First-principles data

r2SCAN+U+rVV10 run on triclinic Tl2GaTiCl6 (space group P-1) finished: net spin moment = 0.10 μB/atom
r2SCAN run on orthorhombic La3Rh2Au2Ge4 (space group Immm) finished: σ_abs/V for a small spherical nanoparticle in water at λ = 400–700 nm = 16 μm²/μm³, σ_abs/V for a small spherical nanoparticle in water at λ = 700–1350 nm = 6.8 μm²/μm³
r2SCAN with HSE06 band edges run on Cr3Si/BAs (110) contact (remark: this method failed a lab check: a barrier's change between two contacts on one III–V crystal; this method failed a lab check: a barrier's change between two nitrides or other such compounds on Si or Ge) finished: Schottky barrier Φn = 1.15 eV, Schottky barrier Φp = 0.61 eV
r2SCAN+rVV10 run on C6H16F2N2O6SU (space group P-1) finished: bulk modulus B0 = 29 GPa
r2SCAN+U+rVV10 run on triclinic KCu2TcBr8 (space group P-1) finished: electron occupation of the 3p subshell per potassium atom = 6.0, occupied K 3p band center relative to the valence band maximum = -12.74 eV, electron occupation of the 3d subshell per copper atom = 9.7, occupied Cu 3d band center relative to the valence band maximum = -2.53 eV, electron occupation of the 4d subshell per technetium atom = 5.3, occupied Tc 4d band center relative to the valence band maximum = -2.94 eV
r2SCAN+rVV10 run on LaCuTe2 (space group P-421m) finished: zz component of the Cu electric-field-gradient tensor in its principal axis system = 2.62 ×10²¹ V/m², asymmetry parameter η of the Cu EFG tensor = 0.00, Cu quadrupolar coupling magnitude = 13.9 MHz, highest-frequency Cu NQR line = 6.96 MHz, zz component of the La electric-field-gradient tensor in its principal axis system = 6.54 ×10²¹ V/m², asymmetry parameter η of the La EFG tensor = 0.79
mBEEF run on tetragonal Sr2Rh4NiBi3 (space group P-4m2) (remark: doubtful: it includes the strain energy of another functional's geometry) finished: formation energy per atom = -0.42 eV atom⁻¹
HISS run on monoclinic NiPtTe10 (space group C2/m), biaxial ε∥ = +2%, (001) plane finished: calculated VBM–CBM gap = 0.00 eV
r2SCAN+rVV10 run on tetragonal LiCdPSe4 (space group I-4) finished: minimum P–Se interatomic distance = 2.21 angstrom, minimum Li–Se interatomic distance = 2.52 angstrom, minimum Cd–Se interatomic distance = 2.64 angstrom
r2SCAN run on Li4Ge3SiO10 (space group P1) finished: formation energy per atom = -2.21 eV atom⁻¹
HSE06 run on orthorhombic Ag3PTe4 (space group Pmn21) finished: calculated Eg (direct) = 0.64 eV
r2SCAN run on tetragonal ordered ScIn0.5Al0.5 (space group P4/mmm) finished: Néel temperature = 149 K, mean-field ordering temperature = 226 K, paramagnetic Curie temperature θp = 162 K, bandwidth of the spin-wave dispersion = 556 meV
r2SCAN run on cubic TiPdCuGa (space group F-43m) finished: elastic tensor component C11 = 167 GPa, elastic tensor component C12 = 160 GPa, elastic tensor component C44 = 87.9 GPa
r2SCAN run on L10 CoPt, neutral Pt-site vacancy finished: net moment change per monovacancy (ΔM_vac) = 0.13 μB
HSE06 run on monoclinic Sr3CoRhO6 (space group C2/c) finished: calculated Eg (direct) = 1.77 eV
r2SCAN run on orthorhombic SrCaSi (space group Pnma) finished: bulk modulus B0 = 37 GPa
r2SCAN+U+rVV10 run on orthorhombic chromium(III) oxychloride (CrOCl) (space group Pmmn) finished: O quadrupolar coupling magnitude = 1.32 MHz, highest-frequency O NQR line = 0.382 MHz, zz component of the Cl electric-field-gradient tensor in its principal axis system = -10.5 ×10²¹ V/m², asymmetry parameter η of the Cl EFG tensor = 0.03, Cl quadrupolar coupling magnitude = 20.8 MHz, highest-frequency Cl NQR line = 10.4 MHz
r2SCAN+SOC run on rhombohedral Rb3(B12H12)Cl (space group R-3m), holes (remark: The holes are so heavy that they may hop rather than move in bands, which the calculation assumes) finished: thermopower S with 1e+18 carriers/cm³ at 600 K = 806 μV K⁻¹, thermopower S with 1e+19 carriers/cm³ at 600 K = 608 μV K⁻¹, thermopower S with 1e+20 carriers/cm³ at 600 K = 409 μV K⁻¹, thermopower S with 1e+21 carriers/cm³ at 600 K = 210 μV K⁻¹
r2SCAN run on tetragonal TiCoPt2 (space group P4/mmm) finished: minimum Co–Pt interatomic distance = 2.70 angstrom, minimum Ti–Pt interatomic distance = 2.70 angstrom
HSE06 run on tetragonal BaAu2AgGa (space group I-4m2), neutral Au-site vacancy, supercell size: 25 atoms finished: density of states within about 0.4 eV of the Fermi energy = 0.402 states/eV per atom
r2SCAN+SOC run on orthorhombic Pb2Sn2SSe3 (space group Pmm2), under uniaxial strain of +1.5% in the [010] direction, other dimensions fixed finished: strain energy per atom = 2.206 meV/atom, longitudinal stress in uniaxial tension (+) or compression (−) = 1.636 GPa
r2SCAN run on o-MAX TiMo2AlC2 finished: Mo quadrupolar coupling magnitude = 1.20 MHz, highest-frequency Mo NQR line = 0.359 MHz, zz component of the Al electric-field-gradient tensor in its principal axis system = -4.07 ×10²¹ V/m², asymmetry parameter η of the Al EFG tensor = 0.00, Al quadrupolar coupling magnitude = 14.4 MHz, highest-frequency Al NQR line = 4.33 MHz
r2SCAN run on CsAs4F13 (space group I-4) finished: average on-site force constant of Cs = 32 N/m, average on-site force constant of As = 422 N/m, average on-site force constant of F = 139 N/m
r2SCAN+rVV10 with HSE06 band edges run on F-43m InP(111)A on R-3m Bi2Te2Se(0001), fit 2 finished: valence band lineup (film measured from the substrate) = 0.650 eV, conduction band lineup (film measured from the substrate) = 1.74 eV